| crystal | symmetry | functional | result |
|---|---|---|---|
| CdS (cadmium sulfide) | P6_3/mmc, no. 194 | SevenNet-l3i5+D3(BJ) (machine-learned potential) | conventional cell volume 80.89 Å³; number of formula units Z 2 |
| LaZn2Al3 | P6/mmm | r2SCAN | conventional cell volume 114.1 Å³; number of atoms in the cell 6 |
| SiGe | Pnnm, no. 58 | SevenNet-0 (machine-learned potential) | conventional cell volume 174.3 Å³; number of formula units Z 4 |
| CoNi | R-3m, no. 166 | PBEsol | conventional cell volume (hexagonal axes, 6 atoms) 62.16 Å³ |